| Crystal | Symmetry | Method | Exfoliation energy normalised by in-plane area [meV/Å^2] | Energy per atom required to isolate a layer from the bulk [meV atom⁻¹] | Single-layer electronic density of states at the Fermi energy [per eV per atom] | Vacuum level difference between the two sides of the monolayer [eV] | Layer height h from lowest to highest nucleus [angstrom] |
|---|---|---|---|---|---|---|---|
| WTa2SeS5 | Cm | r2SCAN+rVV10 | 23.6 | 74 | 0.52 | 0.13 | 3.27 |